Calculated properties

[r²SCAN+rVV10] KNaAgSbS4 [I-4]: total spin moment = 0.00 μB per formula unit